As measured, AgGaTe2 (I-42d) has a thermal conductivity of 1 W/(m K) (chalcopyrite, 300 K). At the r2SCAN level, AgGaTe2 in I-42d, #122 shows a lattice thermal conductivity along a at 300 K by the Boltzmann equation in r2SCAN of 1.74 W/(m K), a lattice thermal conductivity along b at 300 K by the Boltzmann equation in r2SCAN of 1.74 W/(m K), a lattice thermal conductivity along c at 300 K by the Boltzmann equation in r2SCAN of 1.73 W/(m K), a free path beyond which half of the heat is carried at 300 K by the Boltzmann equation in r2SCAN of 69.9 nm, a mean lattice thermal conductivity with one isotope of each element at 300 K by the Boltzmann equation in r2SCAN of 1.74 W/(m K) and a share of the heat-carrying phonons' scattering that is by four-phonon collisions at 300 K by the Boltzmann equation in r2SCAN of 23.7 %.
According to r2SCAN+rVV10, GdOBr in P4/nmm (remark: without scattering by spins) has a lattice thermal conductivity along a at 300 K by the Boltzmann equation in r2SCAN of 9.61 W/(m K), a lattice thermal conductivity along b at 300 K by the Boltzmann equation in r2SCAN of 9.61 W/(m K), a lattice thermal conductivity along c at 300 K by the Boltzmann equation in r2SCAN of 1.19 W/(m K), a mean lattice thermal conductivity with one isotope of each element at 300 K by the Boltzmann equation in r2SCAN of 6.88 W/(m K) and a lattice thermal conductivity in its best direction at 300 K by the Boltzmann equation in r2SCAN of 9.61 W/(m K).
According to r2SCAN, Gd3InO6 in R-3 (remark: without scattering by spins) has a lattice thermal conductivity along a at 300 K by the Boltzmann equation in r2SCAN of 11.17 W/(m K), a lattice thermal conductivity along b at 300 K by the Boltzmann equation in r2SCAN of 11.17 W/(m K), a lattice thermal conductivity along c at 300 K by the Boltzmann equation in r2SCAN of 9.70 W/(m K), a mean lattice thermal conductivity with one isotope of each element at 300 K by the Boltzmann equation in r2SCAN of 10.74 W/(m K) and a lattice thermal conductivity in its best direction at 300 K by the Boltzmann equation in r2SCAN of 11.17 W/(m K).
At the r2SCAN level, La4Ti3O12 in R-3 shows a lattice thermal conductivity along a at 300 K by the Boltzmann equation in r2SCAN of 2.88 W/(m K), a lattice thermal conductivity along b at 300 K by the Boltzmann equation in r2SCAN of 2.88 W/(m K), a lattice thermal conductivity along c at 300 K by the Boltzmann equation in r2SCAN of 2.65 W/(m K), a free path beyond which half of the heat is carried at 300 K by the Boltzmann equation in r2SCAN of 24.0 nm, a mean lattice thermal conductivity with one isotope of each element at 300 K by the Boltzmann equation in r2SCAN of 2.80 W/(m K) and a share of the heat-carrying phonons' scattering that is by four-phonon collisions at 300 K by the Boltzmann equation in r2SCAN of 12.1 %.